Simulation summary

MgRhAgGa (F4̄3m, no. 216) by r²SCAN -> conventional cell volume (16 atoms) 243.7 Å³
MgLu₂In (Fm3̄m, no. 225) by r²SCAN+rVV10 -> conventional cell volume (Z = 4) 390.8 Å³
C₁₄H₁₀Ga₂Cl₄O₄ (P1̄, no. 2) by HSE06+D3(BJ) -> conventional cell volume 450.5 Å³, number of atoms in the cell 34, volume per atom 13.25 Å³
LiMgZnAlS₄ (Pc, no. 7) by r²SCAN -> conventional cell volume (16 atoms) 327.2 Å³, volume per atom 20.45 Å³
Sr₂Mg₃O₅ (Immm, no. 71) by rVV10 -> conventional cell volume 265.7 Å³, number of atoms in the cell 20, volume per atom 13.28 Å³
Y₃AgAl₃Si₂ (P6̄2m, no. 189) by r²SCAN -> conventional cell volume (Z = 1) 179.0 Å³
K2AgBS3 (C2/c) by r²SCAN+rVV10 -> conventional cell volume 723.5 Å³, number of formula units Z 4
rocksalt LaP by PET-OMAD-S (machine-learned potential) -> conventional cell volume (Z = 4) 215.4 Å³
AuCuSb₂O₂Se₂ (P4̄m2, no. 115) by TM -> conventional cell volume (Z = 1) 133.6 Å³, volume per atom 16.70 Å³
Bi8Ge3O18 (Cc) by r²SCAN -> conventional cell volume (116 atoms) 1740 Å³
Ti₆O (Cmmm, no. 65) by GGA-PBEsol -> conventional cell volume (14 atoms) 203.7 Å³
Ca₃PbS₄ (I4̄3m, no. 217) by r²SCAN -> conventional cell volume (64 atoms) 1542 Å³, volume per atom 24.09 Å³
Ta₃Ag₂ (Fmmm, no. 69) by EAM (force field) (remark: doubtful: it relaxed to a cell whose proportions differ from the given one's by over 8%) -> conventional cell volume 365.8 Å³, number of formula units Z 4
LaPtSbO₆ (P312, no. 149) by HSE06 -> conventional cell volume 124.4 Å³, number of atoms in the cell 9
Cs₂Rb₂Mg₄Sb₃As (I4mm, no. 107) by r²SCAN -> conventional cell volume 822.4 Å³, number of formula units Z 2
CoRh (Cmcm) by GGA-PBEsol (remark: not the ground state) -> conventional cell volume 97.39 Å³, number of atoms in the cell 8
TlSbO₃ (P3̄1c, no. 163) by r²SCAN+rVV10 -> conventional cell volume (20 atoms) 344.6 Å³
NbCoNi (Cmcm, no. 63) by HSE06 -> conventional cell volume (Z = 4) 151.7 Å³
CaMg₂Sb₂ (I4/mmm, no. 139) by GGA-PBEsol -> conventional cell volume 272.7 Å³, number of atoms in the cell 10
CuAlTe₂ (P3m1, no. 156) by r²SCAN+D3(BJ) -> conventional cell volume 108.3 Å³, number of formula units Z 1
MgZrRuRh (P4mm, no. 99) by PET-OMat-S (machine-learned potential) -> conventional cell volume (4 atoms) 65.83 Å³
Mn3CoB4 (Pm) by PET-OMat-S (machine-learned potential) -> conventional cell volume (8 atoms) 65.66 Å³
In₄GaN₅ (I4̄, no. 82) by vdW-DF-C09 -> conventional cell volume 299.3 Å³, number of formula units Z 2
CaAu₅ (F4̄3m, no. 216) by PET-OMat-S (machine-learned potential) -> conventional cell volume (Z = 4) 484.1 Å³, volume per atom 20.17 Å³